Task: estimate the r²SCAN result for BiTeO$_4$ in C2/c, no. 15.
Answer: formation energy relative to the convex hull 135 meV atom⁻¹, cohesive energy 3.75 eV atom⁻¹, density of states at the Fermi energy 0.15 per eV per atom, unrenormalised electronic heat capacity coefficient 2.16 mJ/(mol K²), mass density 7.64 g/cm³ and formation energy with SOC -1.009 eV atom⁻¹

Q: What does r²SCAN+U give for O3-potassium chromite (KCrO2)?
A: The isochoric heat capacity C$_V$ at T = 50 K is 7.2 J/(mol K), the isochoric heat capacity C$_V$ at T = 100 K is 28.0 J/(mol K), the isochoric heat capacity C$_V$ at T = 200 K is 61.6 J/(mol K), the isochoric heat capacity C$_V$ at T = 298 K is 78.4 J/(mol K), the isochoric heat capacity C$_V$ at T = 600 K is 93.6 J/(mol K) and the isochoric heat capacity C$_V$ at T = 1000 K is 97.6 J/(mol K).

Task: estimate the r²SCAN result for Mg$_2$Rh$_5$GeP$_2$ in P4/mbm, no. 127.
Answer: formation energy relative to the convex hull 54 meV atom⁻¹, cohesive energy 4.83 eV atom⁻¹, density of states at the Fermi energy 0.33 per eV per atom, unrenormalised electronic heat capacity coefficient 7.7 mJ/(mol K²) and mass density 8.05 g/cm³

Q: What does r²SCAN give for Ta$_6$Rh$_5$Pd in Immm, no. 71?
A: The formation energy relative to the convex hull is 35 meV atom⁻¹, the cohesive energy is 7.05 eV atom⁻¹, the density of states at the Fermi energy is 0.69 per eV per atom, the unrenormalised electronic heat capacity coefficient is 19.4 mJ/(mol K²), the mass density is 15.08 g/cm³ and the formation energy with SOC is -0.470 eV atom⁻¹.

Task: estimate the r²SCAN result for Ba2ZnSi2O7 in C2/c.
Answer: vibrational entropy S$_{vib}$ at T = 50 K 23 J/(mol K), vibrational entropy S$_{vib}$ at T = 100 K 76 J/(mol K), vibrational entropy S$_{vib}$ at T = 200 K 173 J/(mol K), vibrational entropy S$_{vib}$ at T = 298 K 252 J/(mol K), vibrational entropy S$_{vib}$ at T = 600 K 422 J/(mol K) and vibrational entropy S$_{vib}$ at T = 1000 K 565 J/(mol K)

Q: What does r²SCAN give for SrMgAl$_3$ in I$\bar{4}$m2, no. 119?
A: The formation energy relative to the convex hull is 0.0 meV atom⁻¹, the cohesive energy is 3.09 eV atom⁻¹, the density of states at the Fermi energy is 0.27 per eV per atom, the unrenormalised electronic heat capacity coefficient is 3.15 mJ/(mol K²) and the mass density is 2.72 g/cm³.

Q: What does r²SCAN give for AuIr$_5$S$_8$ in F$\bar{4}$3m, no. 216?
A: The vibrational entropy S$_{vib}$ at T = 50 K is 45 J/(mol K), the vibrational entropy S$_{vib}$ at T = 100 K is 126 J/(mol K), the vibrational entropy S$_{vib}$ at T = 200 K is 280 J/(mol K), the vibrational entropy S$_{vib}$ at T = 298 K is 396 J/(mol K), the vibrational entropy S$_{vib}$ at T = 600 K is 626 J/(mol K) and the vibrational entropy S$_{vib}$ at T = 1000 K is 799 J/(mol K).

Q: What does PBEsol+DMFT give for FeTlAl in I4mm, no. 107?
A: The electronic specific heat coefficient C$_{el}$/T is 11.079 mJ/(mol K²).

Q: What does r²SCAN give for SrCu$_2$AlSi in Imm2, no. 44?
A: The formation energy relative to the convex hull is 112 meV atom⁻¹, the cohesive energy is 3.86 eV atom⁻¹, the density of states at the Fermi energy is 0.37 per eV per atom, the unrenormalised electronic heat capacity coefficient is 4.35 mJ/(mol K²) and the mass density is 4.92 g/cm³.

Q: What does r²SCAN+rVV10 give for CrTeSe$_4$ in C2/m, no. 12?
A: The formation energy relative to the convex hull is 19 meV atom⁻¹, the cohesive energy is 3.18 eV atom⁻¹, the density of states at the Fermi energy is 0.15 per eV per atom, the unrenormalised electronic heat capacity coefficient is 2.10 mJ/(mol K²), the mass density is 5.67 g/cm³ and the formation energy with SOC is -0.330 eV atom⁻¹.

Q: What does r²SCAN give for ScAgGa2 in P4/mmm?
A: The formation energy relative to the convex hull is 71 meV atom⁻¹, the cohesive energy is 3.54 eV atom⁻¹, the density of states at the Fermi energy is 0.46 per eV per atom, the unrenormalised electronic heat capacity coefficient is 4.32 mJ/(mol K²) and the mass density is 6.93 g/cm³.

Q: What does r²SCAN give for Y$_4$AsP$_2$S in P2/m, no. 10?
A: The formation energy relative to the convex hull is 6 meV atom⁻¹, the cohesive energy is 5.65 eV atom⁻¹, the density of states at the Fermi energy is 0.20 per eV per atom, the unrenormalised electronic heat capacity coefficient is 3.76 mJ/(mol K²) and the mass density is 4.75 g/cm³.

Task: estimate the PBEsol+DMFT at 600 K with a fixed double counting result for α-MoSi2 in I4/mmm.
Answer: magnetic-ion contribution to the states at the poorer edge of the DMFT gap (0 if there is no gap or a wide band sets it) 0.00 % and electronic heat capacity coefficient by DMFT 0.57 mJ/(mol K²)
Experiment gives it a Sommerfeld coefficient of 0.57 mJ/(mol K²) (low-temperature specific heat).

Q: What does PBEsol+DMFT give for TiGaSi in Cmcm?
A: The electronic specific heat coefficient C$_{el}$/T is 4.185 mJ/(mol K²).

Q: What does r²SCAN give for SrMgZnIn2 in I4mm?
A: The formation energy relative to the convex hull is 102 meV atom⁻¹, the cohesive energy is 2.28 eV atom⁻¹, the density of states at the Fermi energy is 0.41 per eV per atom, the unrenormalised electronic heat capacity coefficient is 4.85 mJ/(mol K²) and the mass density is 5.25 g/cm³.

Task: estimate the PBEsol+DMFT result for SrCo$_2$Ge$_2$ in I4/mmm, no. 139.
Answer: electronic specific heat coefficient C$_{el}$/T 6.325 mJ/(mol K²)